With DFT-HSE06, we obtain for rhombohedral Ba₃NaO₆Rh [R-3c] a calculated band-gap energy of 1.32 eV.
Calculations on MnTi4N5 [I4/mmm] with DFT-r2SCAN yield a density of states at the Fermi level of 0.36 per eV per atom.
With HSE06 with spin–orbit coupling, we obtain for mobile electrons in rhombohedral AsF₆In [R-3] a max. power factor/τ (T = 300 K) of 11 ×10¹⁰ W/(m K² s), a max. power factor/τ (T = 600 K) of 30 ×10¹⁰ W/(m K² s) and a max. power factor/τ (T = 900 K) of 49 ×10¹⁰ W/(m K² s).
With DFT-r2SCAN, we obtain for triclinic As₂BiPd₈ [P-1] a Pd 4d orbital occupancy per atom of 9.3, an occupied Pd 4d band centre relative to EF of -2.92 eV, a Bi 6s orbital occupancy per atom of 1.7, an occupied Bi 6s band centre relative to EF of -11.35 eV, a Bi 6p orbital occupancy per atom of 3.1 and an occupied Bi 6p band centre relative to EF of -4.09 eV.
Calculations on trigonal CrLaO₆Te [P-31c] with r²SCAN+U yield a Te 5s orbital occupancy per atom of 0.7, a tellurium 5s band centre (filled states only, valence band top at zero) of -9.74 eV, a Te 5p orbital occupancy per atom of 1.2, a tellurium 5p band centre (filled states only, valence band top at zero) of -5.99 eV, an O 2p orbital occupancy per atom of 4.9 and an oxygen 2p band centre (filled states only, valence band top at zero) of -3.10 eV.
With DFT-r2SCAN, we obtain for cubic F₁₂Li₃NaZn₄ [Im-3] an average volume per atom of 10.8 Å3/atom.
Calculations on the (11-20) face of rhombohedral CaCl₃Rb [R3c] (15.1 Å film) with PET-OMat-S+D3(BJ) (machine-learned potential) yield a surface formation energy of 0.35 J/m2.
With DFT-r2SCAN, we obtain for monoclinic Mo₄TaTi₂W₂ [C2/m] a free-carrier plasma energy without interband screening of 5.85 eV, a minimum unscreened plasma energy over polarizations of 4.97 eV, an energy of the lowest plasmon mode of 11.02 eV, a −Re(ε)/Im(ε) at a wavelength of 633 nm of 0.02, a percentage of solar radiation absorbed by an opaque slab of 36 % and a luminous transmittance of a 10 nm thick film of 17 %.
Calculations on ordered inverse spinel Mg₂O₄Ti (temperature: 300) with r²SCAN+U yield a c-axis lattice thermal conductivity at 300 K from the Boltzmann transport equation with r2SCAN+U of 14.58 W/mK.
Calculations on the XPS B 1s signal of AlB2-type B₂Ti [P6/mmm] (reference: ZrB2, in space group 191) with DFT-r2SCAN yield a binding energy with respect to EF of 187.58 eV, a shift in binding energy of -0.32 eV, a core-level binding energy shift due to initial-state effects of -0.38 eV and a relaxation contribution to the binding energy shift of 0.06 eV.
With DFT-r2SCAN, we obtain for SrLa2Sn9 [P4/mmm] an average volume per atom of 27.9 Å3/atom.
Calculations on hexagonal CaO₃Pd [P6₃mc] with RPA@r²SCAN yield an E_f of -1.46 eV atom⁻¹.
With r²SCAN+D3(BJ), we obtain for a Te atom occupying a Se lattice site (site 3 of 4) in rhombohedral ordered In₀.₇₅Ga₀.₂₅Se [R3m] (1 in 16) a calculated widest band gap in the vicinity of the Fermi level of 0.801 eV and a calculated ε(lowest unoccupied) − ε(highest occupied) of 0.801 eV.
Calculations on a Mg antisite on the Zn site in tetragonal Cd₂MgTe₄Zn [I-4] (in the growth that favours it most) with r²SCAN+rVV10 with HSE06 band edges yield a defect formation energy of the 0 charge state for EF at the valence band edge of -0.02 eV.
Calculations on monoclinic AlO₄Ta [P2₁/c] with r²SCAN with spin–orbit coupling yield a magnitude of the valence-band spin splitting of 0.00 meV, a VB spin-splitting coefficient α of 0.00 eV Å, a spin splitting of the conduction band of 0.00 meV and a conduction-band spin-splitting coefficient α of 0.00 eV Å.
With DFT-r2SCAN, we obtain for trigonal CrMo₂ [P-3m1] a maximum ρλ over the transport axes of 14.0 ×10⁻¹⁶ Ω m².
With DFT-r2SCAN, we obtain for a Si atom occupying an Al lattice site in monoclinic AlNi₄ [C2/m] (1 in 6) a lattice parameter a of 7.789 Å, a b-axis length of 3.554 Å, a length of lattice vector c of 5.509 Å, a mean distance between the dopant and its 12 nearest neighbours of 2.459 Å and a lattice volume change on a per-atom basis of -0.687 %.
Calculations on Ba6Rh2AsBr3 [C2/m] with r²SCAN+rVV10 yield a Ba 5p orbital occupancy per atom of 6.0, a barium 5p band centre (filled states only, valence band top at zero) of -13.08 eV, a Rh 4d orbital occupancy per atom of 9.2, a rhodium 4d band centre (filled states only, valence band top at zero) of -0.69 eV, an As 4s orbital occupancy per atom of 1.8 and an arsenic 4s band centre (filled states only, valence band top at zero) of -8.63 eV.
With DFT-r2SCAN, we obtain for the (110) face of cubic AlMn₄Zr [F-43m] (terminated by a half-occupied layer of Mn over ZrMn₂Al) an isotropic surface stress f (tensile positive) of 0.1 N/m.
With DFT-HSE06, we obtain for a Gd atom occupying a Si site in a-Si₃₃.₃₃O₆₆.₆₇ (remark: this method failed its lab check; a learned potential made the glass; HSE06 spreads holes too much in silica) a standard deviation of the (0/-1) charge transition level above the VBM across sites of 0.40 eV.
Calculations on monoclinic Cl₄KNa₂Tl [P2/m] with DFT-PBEsol yield a Debye characteristic temperature from elastic data of 200.8 K.
With r²SCAN with HSE06 band edges, we obtain for a F atom occupying an O lattice site in triclinic B₆Ge₂O₁₆Sr₃ [P-1] (site 2i at 0.19 0.32 0.99) a (+/−) charge transition level above the VBM of 4.68 eV and a (+/−) charge transition level below the CBM of 1.92 eV.
Calculations on cubic F₆ScZr [Fm-3m] with DFT-r2SCAN yield an imaginary dielectric function ε2 (interband only) at 0.5 eV of 0.04, an imaginary dielectric function ε2 (interband only) at 0.75 eV of 0.02, an imaginary dielectric function ε2 (interband only) at 1 eV of 0.63, an imaginary dielectric function ε2 (interband only) at 1.25 eV of 0.53, an imaginary dielectric function ε2 (interband only) at 1.5 eV of 0.13 and an imaginary dielectric function ε2 (interband only) at 2 eV of 0.00.
With DFT-r2SCAN, we obtain for the (10-10) surface of Dy3CoAlS7 [P63] (ending in S over S and Dy, from the bulk band edges) (remark: 4f levels left out) a valence band maximum below the vacuum level of 5.74 eV.
With DFT-r2SCAN, we obtain for a random solid solution of V₀.₇₅Mg₀.₂₅B₂ [P6/mmm] a mean first-shell distance R for V–B pairs of 2.32 Å and a mean first-shell distance R for Mg–B pairs of 2.34 Å.
Calculations on monoclinic Cu₂Ga₂S₃Se₂Zn [Cm] with DFT-r2SCAN yield a D_calc of 4.858 g/cm^3, a mean nearest-neighbor separation of 2.316 Å, a lattice parameter a of 19.90 Å, a b-axis length of 3.824 Å, a length of lattice vector c of 5.475 Å and a cell angle beta (conventional cell) of 105.9 deg.
With DFT-r2SCAN, we obtain for CeMg2Si2-type As₂BaPd₂ a median phonon energy weighted by contribution to the resistivity at 77 K of 7.7 meV.
Calculations on PbGe [Pmm2] with DFT-r2SCAN yield a min. optical phonon freq. at Γ (imag. as negative) of 16.79 cm-1.
With DFT-r2SCAN, we obtain for tetragonal CaPd₂Zn₄ [P4₂/mnm] a Drude plasma energy ħΩ_p of 6.25 eV, an RMS Fermi velocity of 9.31 ×10⁵ m/s, a figure of merit ρ0λ of 12.1 ×10⁻¹⁶ Ω m², a lowest free-carrier plasma energy of 5.64 eV, a maximum plasma energy ħω_p of 7.32 eV and a ρ × λ (best axis) of 8.79 ×10⁻¹⁶ Ω m².
Calculations on trigonal Al₄Cr₂O₉ [P-3c1] with r²SCAN+U yield an energy above the ground-state hull of 16 meV atom⁻¹ and a D_calc of 4.42 g/cm^3.
Calculations on cubic FeRhTi₂ [Fm-3m] with DFT-PBEsol yield a density of states N(E) averaged over approximately EF ± 0.4 eV of 0.970 states/eV per atom, a spin polarization near the Fermi level of 19.27 %, a largest on-site spin moment of 0.747 Bohr magnetons, a MCA energy (positive for easy-axis anisotropy) of 0.000 meV atom⁻¹, a MAE density (easy axis if positive) of 0.000 MJ/m³ and a mL (most magnetic element) of 0.009 Bohr magnetons.
With DFT-r2SCAN, we obtain for orthorhombic AgCu₂Hf₃ [Cmm2] an E_f of -0.12 eV atom⁻¹.